Calculated properties

crystal & symmetry & functional & result \\
\hline
Co2Ni5Pd4 & C2/m & r2SCAN & cell volume V (22 atoms) 271.0 Å³ \\
Li8HgCd3Cl16 & Pm, no. 6 & r2SCAN+rVV10 & cell volume V (28 atoms) 571.8 Å³; volume per atom 20.42 Å³ \\
Cd2SSe & R3m, no. 160 & PBEsol & cell volume V (hexagonal axes) 317.6 Å³; number of formula units Z 3 \\
Na2ZnNiO4 & P2/c, no. 13 & r2SCAN & cell volume V 160.5 Å³; number of formula units Z 2 \\
Y12Co6Ge & Im-3, no. 204 & r2SCAN & cell volume V (Z = 2) 901.4 Å³ \\
Ba2CuO3 & Immm, no. 71 & r2SCAN & cell volume V (12 atoms) 204.2 Å³ \\
Li3CrS2 & F-43m, no. 216 & r2SCAN & cell volume V 1514 Å³; number of atoms in the cell 96; volume per atom 15.77 Å³ \\
HfAuAl & P63/mmc & WC & cell volume V 106.5 Å³; number of atoms in the cell 6; volume per atom 17.74 Å³ \\